Within HSE06, AgAlTe2 (I-42d) is found to have a total spin moment of 0.00 μB per formula unit.
Within r2SCAN, Ni$_{6}$S$_{8}$Tl$_{3}$ (Amm2, orthorhombic) is found to have a total magnetic moment of 0.00 μB/formula unit.
CaCu$_{2}$Ti (P4/mmm, tetragonal) was studied in r2SCAN (remark: another spin order may be lower), where its net moment per formula unit equals 0.63 μB.
Cs4S7 (P1) was studied in r2SCAN+rVV10, where its total magnetic moment per formula unit equals 0.00 μB.